crystal & symmetry & case & theory & remark & result \\
\hline
Ta-Nb-W-Ru compound Ta2NbWRu2 & Cmmm & P = 15 GPa & MACE-MPA-0 (machine-learned potential) & - & softest optical mode frequency at q = 0 (negative if unstable) 104.9 cm⁻¹ \\
Au-Ag-In compound AuAg4In & P3m1 & - & GGA-PBEsol & - & softest optical mode frequency at q = 0 (negative if unstable) 35.79 cm⁻¹; ρ_ab (phonon-limited, 300 K) 5.268 micro-ohm cm; phonon contribution to the c-axis resistivity at 300 K 5.450 micro-ohm cm; electron-phonon coupling strength λ 0.249; electronic mean free path ℓ at 300 K 21.10 nm \\
cesium thallium bromide Cs3Tl2Br7 & I4/mmm & - & r2SCAN+rVV10 & - & spectral position of the reflectivity minimum 440 nm; reflectance R(λ_dip) 8 % \\
K-Pd-Tl compound K2PdTl2 & Cmce & - & optB86b-vdW & - & formation energy per atom -0.12 eV per atom \\
magnesium cadmium sulfide MgCd4S5 & R3m & Al substitutional on Mg (Al_Mg), growth conditions most conducive to defect formation & r2SCAN+rVV10 with HSE06 band edges & - & midgap formation energy -0.53 eV \\
La2AgAuZn4 & Amm2 & - & r²SCAN & - & compression modulus 75 GPa \\
silver magnesium fluoride Ag2MgF4 & I4/mmm & - & r²SCAN & - & electric field gradient V_zz at Ag -5.08 ×10²¹ V/m²; Ag quadrupolar asymmetry parameter η_Q 0.00; electric field gradient V_zz at Mg 0.37 ×10²¹ V/m²; Mg quadrupolar asymmetry parameter η_Q 0.00; magnitude of the Mg quadrupole coupling constant 1.80 MHz; position of the highest-frequency peak in the magnesium NQR spectrum 0.541 MHz \\
NbTe2 & R-3m & - & r2SCAN+rVV10 & - & abs(m_spin) on Nb (SOC) 0.56 Bohr magnetons \\
Rb2EuCdBi2 & P-4m2 & - & r2SCAN+rVV10 shifted to the HSE06 gap & - & long-wavelength limit of the optical refractive index n_∞ 3.11; high-frequency dielectric constant 9.66; RI at 589 nm 3.38; optical anisotropy Δn in the long-wavelength limit 0.187; Δn at 589 nm 0.008; optical absorption edge at 1 μm⁻¹ (direct transitions only) 0.80 eV \\
U-Ta compound U2Ta & I4/mmm & - & MACE-MPA-0 (machine-learned potential) & without LO-TO splitting & highest Γ-point phonon frequency 135 cm⁻¹ \\
titanium tin oxide TiSn2O6 & P4_2/mnm & - & r²SCAN & - & occupation n_3d per Ti atom 1.9; VBM-referenced center of mass of the occupied Ti 3d partial DOS -3.43 eV; occupation n_5s per Sn atom 0.6; VBM-referenced center of mass of the occupied Sn 5s partial DOS -6.71 eV; occupation n_5p per Sn atom 0.8; VBM-referenced center of mass of the occupied Sn 5p partial DOS -4.15 eV \\
palladium copper antimonide PdCu4Sb & F-43m & sheared by +3.38% between the [001] and [110] axes & HSE & without LO-TO splitting & highest Γ-point phonon frequency 313 cm⁻¹ \\
C6H15N3O7 & C2/c & - & r2SCAN+rVV10 shifted to the HSE06 gap & - & n(589 nm) at 23° from the a axis 1.50; refractive index (589 nm, 46° from c) 1.63; b-axis refractive index at 589 nm 1.66 \\
PtCoO2(01-12)/TiH2(101) & - & - & r2SCAN+rVV10 & - & work of interfacial separation 2.61 J/m^2; shortest film–substrate distance 1.77 angstrom; contact potential 0.976 eV \\
strontium bismuth copper selenide SrBiCuSe3 & P2_1/m & - & r2SCAN+rVV10 & - & shortest Cu–Se distance 2.46 angstrom; shortest Bi–Se distance 2.89 angstrom; shortest Sr–Se distance 3.14 angstrom \\
monoclinic lanthanum tantalate & - & absolute temperature 300 K & r²SCAN & - & median speed of heat-carrying phonons along the highest-κ direction 2.1 km/s; median heat-carrier lifetime in the most thermally conductive direction 3.7 ps \\